Simulation summary

When Lu2IrSiTe (R3m) is calculated with r²SCAN, the calculated energy gap is 0.00 eV.
We ran r²SCAN on Ca2H3PO6 (P-62m) (+2.4% [0001] uniaxial strain) and found that its calculated energy gap is 2.11 eV.
We ran r2SCAN+SOC on indium aluminum nitride (InAl2N3) (P3m1) and found that its calculated energy gap is 1.61 eV.
When Ti3PdPt2Sn3 intermetallic (Imm2) is calculated with HSE, the calculated energy gap is 1.08 eV.
We ran r²SCAN on magnesium tin phosphide (Mg4SnP4) (P-43m) and found that its calculated energy gap is 0.00 eV.
We ran GGA-PBEsol on indium gallium nitride (In2GaN3) (Pm) (-2.4% [010] uniaxial strain) and found that its calculated energy gap is 0.00 eV.
We ran GW (G0W0 from LDA) on lithium fluoride (LiF) (biaxially strained by +2% in the (111) plane) and found that its calculated energy gap is 13.65 eV. In experiments on unstrained LiF (NaCl structure, Fm-3m), the band gap is 13.6 eV.
When thallium bismuth fluoride (Tl2BiF5) (Fmm2) is calculated with HSE, the calculated energy gap is 4.41 eV.